Computed values

According to PET-OMAD-S (machine-learned potential), BeZnS₂ (P-4m2, No. 115) (-2.4% uniaxial deformation along [100]) has a strain energy per atom of 3.703 meV per atom and an axial stress under uniaxial loading (tensile positive) of -3.007 GPa.
According to r²SCAN, IrPt₃Al₄H (R3, No. 146) (non-spin-polarized) has a volumetric mass density of 12.44 g/cm³, an E_coh of 5.37 eV/atom and a density of states at the Fermi level of 0.115 per eV per atom.
According to PBEsol, TiNb₂CN₂ (I4/mmm, No. 139) has a formation energy from the elements of -1.19 eV/atom.
According to r²SCAN, Li₂CrH₄ (I4/mmm, No. 139) has a V/N of 9.8 Å3/atom.